First-principles data

MnRuRhZn (F-43m); r2SCAN; wavelength of the dip in R(λ): 460 nm; reflectivity at the dip: 55 %
triclinic CsCdFe2Cl8 (P-1, triclinic); r2SCAN+U+rVV10; net magnetization: 0.75 μB/atom
triclinic MnVO(PO4) (P-1, triclinic), absolute temperature 300 K; r2SCAN+U; Λ_median of heat-carrying phonons: 40 nm; thermal-conductivity-weighted median phonon group velocity: 3.2 km/s; median lifetime of heat-carrying phonons: 11 ps
Au4BiSb (Amm2); r2SCAN; N(E_F): 0.36 per eV per atom
trigonal TiTa3Mn8 (P3m1, trigonal); r2SCAN; ⟨V_Bader⟩(Ti): 10.7 Å³; ⟨V_Bader⟩(Ta): 16.8 Å³; ⟨V_Bader⟩(Mn): 13.6 Å³
orthorhombic Y3Zn2Al3 (Cmcm, orthorhombic); r2SCAN; average Bader charge of Y: 1.51 e; average Bader charge of Zn: -1.54 e; average Bader charge of Al: -0.48 e
Ho3Cu3Sb4 (I-43d); r2SCAN (remark: 4f moments left out); net magnetization: 0.00 μB/atom
tetragonal TaNb14Ru (P4/mmm, tetragonal); r2SCAN; average Bader charge of Ta: -0.18 e; average Bader charge of Nb: 0.12 e; average Bader charge of Ru: -1.45 e
monoclinic C3H3KO3 (P2_1/c, monoclinic); r2SCAN+rVV10; layer thickness between outermost atomic planes: 10.72 angstrom; bulk interlayer spacing: 10.62 angstrom; min. interlayer contact length: 2.44 angstrom
orthorhombic Nb5CoRu5Pt (Imm2, orthorhombic); r2SCAN; unit-cell parameter a: 4.306 angstrom; b: 12.83 angstrom; c: 6.628 angstrom; mass density: 11.10 g/cc; mean NN distance: 2.603 angstrom
orthorhombic CuAu4Al (Cmmm, orthorhombic); r2SCAN; principal EFG component V_zz at the Cu site: -0.68 ×10²¹ V/m²; (V_xx − V_yy)/V_zz at the Cu site: 0.13; magnitude of C_Q(Cu): 3.60 MHz; Cu NQR frequency ν_NQR (highest line): 1.81 MHz; principal EFG component V_zz at the Al site: 0.33 ×10²¹ V/m²
rhombohedral KClF2 (R-3m, rhombohedral); HSE06; V/N: 23.6 Å³/atom